Simulation summary

Task: estimate the r2SCAN result for BaCuPu2N4 (Cmcm).
Answer: Cu–N nearest-neighbor distance 1.98 Å, Pu–N nearest-neighbor distance 2.25 Å and Ba–N nearest-neighbor distance 2.78 Å